Calculated properties

PBEsol predicts that CaPbC4N4S4 (C2) has a conventional cell volume of 490.7 Å³ and a number of atoms in the cell of 28.
HSE06 predicts that Ta2CN (P3m1, No. 156) has a conventional cell volume (Z = 1) of 53.54 Å³.
PET-OMAD-S (machine-learned potential) predicts that Na5AgTe3 (P-62m) has a unit-cell volume (9 atoms) of 288.8 Å³.
HISS predicts that Ru5Ge (P2/m) has a conventional cell volume of 80.29 Å³ and a number of formula units Z of 1.
MACE-MPA-0 (machine-learned potential) gives BaZrAl4SiGe3 (Pm) a unit cell volume (10 atoms) of 217.0 Å³.
r²SCAN predicts that Mn2Fe3Al3 (Cmmm, No. 65) has a unit cell volume of 204.3 Å³, a number of atoms in the cell of 16 and a volume per atom of 12.77 Å³.
MACE-MPA-0+D3(BJ) (machine-learned potential) predicts that rhombohedral LiNbO3 (R3c, No. 161) has a cell volume (hexagonal axes, 30 atoms) of 324.4 Å³.
LDA predicts that ReSSe (P3m1) (remark: doubtful: it relaxed to a cell whose proportions differ from the given one's by over 8%) has a unit cell volume (Z = 3) of 157.7 Å³.
PBEsol gives zinc-blende GaN (F-43m) a unit cell volume (8 atoms) of 94.82 Å³ and a volume per atom of 11.85 Å³.
PBEsol predicts that Ge5S2Te3 (Cm, No. 8) has a volume of the unit cell (20 atoms) of 469.7 Å³.
PET-OMat-S (machine-learned potential) gives In3AlN3Sb (Pm, No. 6) a unit cell volume (Z = 1) of 142.6 Å³.
r²SCAN gives Y2MgMnC (P4/mmm) a volume of the unit cell of 101.6 Å³, a number of formula units Z of 1 and a volume per atom of 20.32 Å³.
PET-OMat-S (machine-learned potential) gives Mg4In3 (P63/m, No. 176) a unit cell volume of 332.1 Å³ and a number of formula units Z of 2.
SevenNet-l3i5 (machine-learned potential) predicts that Pd2RuNiGe2 (P-6m2, No. 187) has a cell volume V of 84.26 Å³ and a number of atoms in the cell of 6.
PET-OMat-S (machine-learned potential) gives LaNiGe (P63/mmc, No. 194) a unit cell volume of 127.9 Å³ and a number of formula units Z of 2.
r²SCAN predicts that NaLi3Si6 (Pnma) has a cell volume V (40 atoms) of 700.0 Å³.
MACE-MPA-0 (machine-learned potential) gives pseudobrookite Fe2TiO5 (remark: not the ground state) a cell volume of 381.9 Å³, a number of atoms in the cell of 32 and a volume per atom of 11.94 Å³.
PBEsol gives LiNbCoAl (F-43m, No. 216) a volume of the unit cell (16 atoms) of 204.8 Å³ and a volume per atom of 12.80 Å³.
LDA gives ScNiAs (F-43m) a volume of the unit cell of 184.8 Å³ and a number of atoms in the cell of 12.
r²SCAN gives K2YO6Br (Fm-3m, No. 225) a volume of the conventional unit cell (40 atoms) of 518.2 Å³.
PET-OMAD-S (machine-learned potential) predicts that Pb3Hg3S3TeSe2 (P31m, No. 157) has a volume of the conventional unit cell of 377.6 Å³ and a number of formula units Z of 1.
r2SCAN+rVV10 predicts that C17H11CoN3O4 (Pc, No. 7) has a cell volume (72 atoms) of 713.5 Å³ and a volume per atom of 9.910 Å³.
rev-vdW-DF2 predicts that SbBN2 (R3m, No. 160) has a cell volume V (hexagonal axes, 12 atoms) of 129.9 Å³.
PBE predicts that YTaOs4 (F-43m) has a volume of the conventional unit cell of 409.4 Å³ and a number of formula units Z of 4.
PET-OMat-S (machine-learned potential) gives La2GaNiO6 (R-3, No. 148) a conventional cell volume (hexagonal axes) of 361.2 Å³ and a number of formula units Z of 3.
MS2 predicts that TbVO4 (I41/amd) has a conventional cell volume (Z = 4) of 319.7 Å³.
PBE+D3(BJ) gives RuBr3 (P63/mcm, No. 193) a unit cell volume (8 atoms) of 207.6 Å³.
r²SCAN predicts that NaAmPO4 (P3m1, No. 156) has a unit-cell volume (14 atoms) of 182.1 Å³.
HSE06 predicts that NaScTe2 (R-3m) has a conventional cell volume (hexagonal axes, 12 atoms) of 346.8 Å³.
r²SCAN predicts that HfMnGa (Amm2, No. 38) has a volume of the unit cell of 389.8 Å³ and a number of formula units Z of 8.
PET-OMat-S (machine-learned potential) predicts that Cd6NiPtAu4 (I4/mmm, No. 139) has a unit cell volume of 442.7 Å³ and a number of formula units Z of 2.
HSE06 predicts that double perovskite Ba2CdWO6 has a volume of the conventional unit cell (Z = 4) of 582.7 Å³.